According to DFT-r2SCAN, a TaIr/Si(110) Schottky junction has an interface energy of 0.52 J/m².